Calculated properties

r2SCAN predicts that tetragonal RhRuZrMg in P4mm, no. 99 has an average Bader charge of Mg of 1.57 e, an average Bader charge of Zr of 1.57 e, an average Bader charge of Ru of -1.59 e and an average Bader charge of Rh of -1.55 e.
r²SCAN+rVV10 gives monoclinic Ag₂CeCs₂Se₄ in C2/m, no. 12 a convex hull distance ΔE_hull of 0.0 meV atom⁻¹, a cohesive energy of 3.84 eV per atom and a density of 5.82 g/cc.
r2SCAN predicts that monoclinic PdFe₃Sb₈ in P2/m, no. 10 has a 11 component of the elastic stiffness tensor in Voigt notation of 179 GPa, a 12 component of the elastic stiffness tensor in Voigt notation of 78.1 GPa, a 13 component of the elastic stiffness tensor in Voigt notation of 51.6 GPa, a 22 component of the elastic stiffness tensor in Voigt notation of 93.0 GPa, a 23 component of the elastic stiffness tensor in Voigt notation of 34.7 GPa and a 33 component of the elastic stiffness tensor in Voigt notation of 209 GPa.
r2SCAN gives orthorhombic PdMoTi₃ in Cmcm, no. 63 an absorption cross section per particle volume (C_abs/V) for a small sphere immersed in water, 400 to 700 nm of 10 μm²/μm³ and an absorption cross section per particle volume (C_abs/V) for a small sphere immersed in water, 700 to 1350 nm of 3.3 μm²/μm³.
PBEsol gives In3S2 in R-3m (on the lattice of Sc3S2) a calculated E_gap of 0.00 eV.
r²SCAN+rVV10 with HSE06 band edges predicts that tetragonal thorium oxyselenide (001)/cubic germanium(100) has a VBO (ThOSe − Ge) of -1.20 eV and a CBO (ThOSe − Ge) of -0.562 eV.
r2SCAN gives orthorhombic Ir₅RuV₂ in Amm2, no. 38 an absorption cross section per particle volume (C_abs/V) for a small sphere immersed in water, 400 to 700 nm of 5.1 μm²/μm³ and an absorption cross section per particle volume (C_abs/V) for a small sphere immersed in water, 700 to 1350 nm of 2.4 μm²/μm³.
r²SCAN+rVV10 gives SrMgBr4 in P2/m an average Bader charge of Sr of 1.57 e, an average Bader charge of Mg of 1.72 e and an average Bader charge of Br of -0.82 e.
PET-OMAD-S (machine-learned potential) predicts that orthorhombic ZnHg₃Se₂Te₂ in Pmm2, no. 25 has a minimum optical phonon frequency ω_min at the Γ point (imaginary modes negative) of 15.65 cm^-1.
r²SCAN+U gives trigonal U₂Ca₄O₉ in P3̄c1, no. 165 a NN U–O separation of 2.10 angstrom and a NN Ca–O separation of 2.33 angstrom.
r²SCAN+rVV10 gives orthorhombic BiZnSr₂As in Cmc2₁, no. 36 (calculated at 300 K) a median phonon group velocity (heat-carrying modes, minimum-κ direction) of 1.5 km s⁻¹ and a median τ of heat-carrying phonons along the direction of lowest κ of 19 ps.
r2SCAN gives tetragonal Hg₃OsSc₄ in P4/mmm, no. 123 an interband ε_2 averaged over 800–2500 nm of 12.
r²SCAN+U+rVV10 predicts that Na3MoBr8 in C222 has a calculated total gap width in the non-metallic spin channel of 2.15 eV.
r2SCAN predicts that monoclinic Cu₂Li₂NaO₄ in C2/m, no. 12 has a modulus of rigidity (G) of 44.2 GPa, a Young's modulus of 111 GPa, a Poisson ratio of 0.26, a density of 4.02 g/cc, a modulus of hydrostatic compression of 59.4 GPa and an elastic anisotropy index Aᵁ of 3.3.
HSE06 gives the (011) face of orthorhombic TcP₃ in Pnma, no. 62 (outermost layer P, subsurface TcP₂, from the bulk band edges) a surface ionization potential (IP) of 5.08 eV.
r2SCAN gives rhombohedral In₄Y₃ in R3̄, no. 148 a L* value of 80, a CIE a* of 0.00, a CIELAB b* of 2 and a chroma C* of 2.